Calculations on Al2PAs (R-3m) with PET-OMat-S (machine-learned potential) yield a unit cell volume (hexagonal axes) of 419.7 Å³ and a number of formula units Z of 6.
With WC, we obtain for Mg3La (Pm-3m) a unit cell volume of 108.7 Å³ and a number of atoms in the cell of 4.